First-principles data

r²SCAN+D3(BJ) predicts that hafnium zirconium titanium sulfide (HfZrTi2S8) (space group P3m1, #156) ([11-20] axis strained uniaxially by -3%) has a lowest optical-branch frequency at the BZ center (negative for an imaginary mode) of 20.93 cm-1.
PET-OMat-S+D3(BJ) (machine-learned potential) gives CdZn3O4 (space group Amm2) a mean atomic volume of 14 Å³/atom.